DFT results

crystal & functional & remark & Allen–Feldman thermal conductivity κ$_{AF}$ at room temperature [W/m·K] & 300 K thermal diffusivity [mm²/s] \\
\hline
non-crystalline Si$_{0.65}$Al$_{0.23}$Ba$_{0.12}$O$_{1.306}$N$_{0.306}$ & r2SCAN+rVV10 & a learned potential made the glass; this method failed its lab check; its conductivities tend to be low & 0.886 & 0.471 \\
non-crystalline As$_{31}$Se$_{69}$ (at.%) & r2SCAN+rVV10 & a learned potential made the glass; this method failed its lab check; its conductivities tend to be low & 0.149 & 0.111 \\
non-crystalline Ge$_{23}$Te$_{9}$Se$_{68}$ (at.%) & r2SCAN+rVV10 & a learned potential made the glass; this method failed its lab check; its conductivities tend to be low & 0.131 & 0.105 \\
non-crystalline (HfO$_{2}$)$_{0.46}$(BaO)$_{0.391}$(La$_{2}$O$_{3}$)$_{0.149}$ & r2SCAN+rVV10 & a learned potential made the glass; this method failed its lab check; its conductivities tend to be low & 0.605 & 0.298 \\
non-crystalline Ge$_{20}$Te$_{38}$Se$_{42}$ (at.%) & r2SCAN+rVV10 & a learned potential made the glass; this method failed its lab check; its conductivities tend to be low & 0.126 & 0.104 \\
non-crystalline (HfO$_{2}$)$_{0.782}$(Al$_{2}$O$_{3}$)$_{0.117}$(TiO$_{2}$)$_{0.101}$ & r2SCAN+rVV10 & a learned potential made the glass; this method failed its lab check; its conductivities tend to be low & 0.823 & 0.327 \\
non-crystalline Hf$_{0.65}$Sc$_{0.35}$O$_{0.73}$N$_{0.73}$ & r2SCAN+rVV10 & a learned potential made the glass; this method failed its lab check; its conductivities tend to be low & 0.813 & 0.331 \\
non-crystalline Ge$_{20}$As$_{30}$Se$_{50}$ (at.%) & r2SCAN+rVV10 & a learned potential made the glass; this method failed its lab check; its conductivities tend to be low & 0.152 & 0.113 \\
non-crystalline C$_{53}$H$_{47}$ (mass density 1.947 g cm⁻³) & r2SCAN+rVV10 & a learned potential made the glass; the glass is under strong stress; this method failed its lab check; its conductivities tend to be low & 1.09 & 0.565 \\
non-crystalline (Ga$_{2}$O$_{3}$)$_{0.351}$(GeO$_{2}$)$_{0.378}$(WO$_{3}$)$_{0.27}$ & r2SCAN+rVV10 & a learned potential made the glass; the cells have voids; this method failed its lab check; its conductivities tend to be low & 0.564 & 0.272 \\
amorphous Si21Sb15Te64 & r2SCAN+rVV10 & a learned potential made the glass; this method failed its lab check; its conductivities tend to be low & 0.119 & 0.109 \\